{"compound": "Sn2GeTe3", "space_group": "#71", "method": "r²SCAN+rVV10", "plasmonic quality −ε1/ε2 at 633 nm": 0.82, "sunlight absorbed by an opaque piece [%]": 27, "daylight through a 10 nm film [%]": 10, "width of hyperbolic range [eV]": 0.00, "mean interband ε2 from 800 to 2500 nm": 58}
{"compound": "As8Te9", "space_group": "R-3m", "method": "r²SCAN+rVV10", "plasmonic quality −ε1/ε2 at 633 nm": 0.31, "sunlight absorbed by an opaque piece [%]": 26, "daylight through a 10 nm film [%]": 6, "width of hyperbolic range [eV]": 0.00, "mean interband ε2 from 800 to 2500 nm": 62}